## Ga2 Ni1 O6 Sn1 (R3, #146)
r2SCAN+U results
AFM ordering temperature (T_N): 2.1 K
mean-field estimate of the ordering temperature: 3.2 K
θ_CW: -1.2 K
magnon band width: 1.2 meV
spin-wave velocity along the fastest direction: 0.40 km/s
velocity of the slowest spin waves: 0.14 km/s

## F2 Mn1 (Pa3̄, #205)
r2SCAN+U results
AFM ordering temperature (T_N): 9.6 K
mean-field estimate of the ordering temperature: 27 K
θ_CW: -80 K
magnon band width: 5.5 meV
observed: F2 Mn1 (body-centred tetragonal, P42/mnm): Curie-Weiss temperature -82 K; F2 Mn1 (rutile, P42/mnm): Néel temperature 68 K

## PdAuF6 (P21/c)
r²SCAN results
AFM ordering temperature (T_N): 14 K
mean-field estimate of the ordering temperature: 27 K
θ_CW: 17 K
magnon band width: 32 meV
spin-wave velocity along the fastest direction: 5.0 km/s
velocity of the slowest spin waves: 1.2 km/s

## R-phase TiNi (P3̄, #147)
r²SCAN results
AFM ordering temperature (T_N): 94 K
mean-field estimate of the ordering temperature: 137 K
θ_CW: 114 K
magnon band width: 181 meV
spin-wave velocity along the fastest direction: 14 km/s
velocity of the slowest spin waves: 7.9 km/s

## Br1 Cl2 In1 Mn1 (P2₁/m, #11)
r2SCAN+U+rVV10 results
AFM ordering temperature (T_N): 8.0 K
mean-field estimate of the ordering temperature: 64 K
θ_CW: -66 K
magnon band width: 6.7 meV

## Br8 Ge3 Mn1 (R3̄m, #166)
r2SCAN+U+rVV10 results
AFM ordering temperature (T_N): 0.65 K
mean-field estimate of the ordering temperature: 1.9 K
θ_CW: -5.7 K
magnon band width: 0.39 meV
spin-wave velocity along the fastest direction: 0.33 km/s

## Co1 Cu1 O8 S2 (P2₁/c, #14)
r2SCAN+U results
AFM ordering temperature (T_N): 31 K
mean-field estimate of the ordering temperature: 46 K
θ_CW: -27 K
magnon band width: 28 meV
spin-wave velocity along the fastest direction: 4.8 km/s
velocity of the slowest spin waves: 2.0 km/s

## Ca3MnO4 (Cmmm)
r2SCAN+U results
AFM ordering temperature (T_N): 5.5 K
mean-field estimate of the ordering temperature: 15 K
θ_CW: -18 K
magnon band width: 1.6 meV
spin-wave velocity along the fastest direction: 0.79 km/s

## Sc2 Y3 (R3̄m, #166)
r²SCAN results
AFM ordering temperature (T_N): 501 K
mean-field estimate of the ordering temperature: 632 K
θ_CW: 394 K
magnon band width: 441 meV

## kaliochalcite (KCu₂H₃S₂O₁₀)
r2SCAN+U results
AFM ordering temperature (T_N): 4.2 K
mean-field estimate of the ordering temperature: 6.1 K
θ_CW: -2.4 K
magnon band width: 4.1 meV
spin-wave velocity along the fastest direction: 1.3 km/s
velocity of the slowest spin waves: 0.69 km/s

## Sc2TiTe4 (C2/m)
r²SCAN results
AFM ordering temperature (T_N): 63 K
mean-field estimate of the ordering temperature: 233 K
θ_CW: -212 K
magnon band width: 84 meV
spin-wave velocity along the fastest direction: 44 km/s

## C2 Fe2 Li5 O14 P2 (P1, #1)
r2SCAN+U results
AFM ordering temperature (T_N): 8.6 K
mean-field estimate of the ordering temperature: 33 K
θ_CW: -25 K